{"formula": "Ba2Ga2Sn", "sg": "C2/m", "xc": "r2SCAN", "total spin moment per formula unit [μB]": 0.00}